First-principles data

With r2SCAN+rVV10, we obtain for BiGaO₃ in R3̄, No. 148 a volume of the unit cell (hexagonal axes, Z = 6) of 435.3 Å³ and a volume per atom of 14.51 Å³.

With PET-MAD-S 1.6 (machine-learned potential), we obtain for Ag2SbGaTe4 in Fmm2 a volume of the unit cell (Z = 4) of 1049 Å³ and a volume per atom of 32.78 Å³.

Calculations on BaLaNbO₅ in P4/nmm, No. 129 with r²SCAN yield a volume of the unit cell (16 atoms) of 265.6 Å³ and a volume per atom of 16.60 Å³.

Calculations on KIn₅S₈ in Cm, No. 8 with r2SCAN+rVV10 yield a volume of the unit cell of 657.7 Å³ and a number of formula units Z of 2.

Calculations on H₂InCl₅ in P1, No. 1 with r2SCAN+D3(BJ) yield a volume of the unit cell of 191.9 Å³, a number of atoms in the cell of 8 and a volume per atom of 23.99 Å³.

Calculations on Al3B2As5 in R3m with r²SCAN yield a volume of the unit cell (hexagonal axes, 30 atoms) of 575.5 Å³ and a volume per atom of 19.18 Å³.

Calculations on CsRbSc₆Hf₄N₁₂ in P2/m, No. 10 with GGA-PBEsol yield a volume of the unit cell of 307.0 Å³ and a number of formula units Z of 1.

Calculations on ZrSBr in F4̄3m, No. 216 with r²SCAN yield a volume of the unit cell (Z = 16) of 1236 Å³.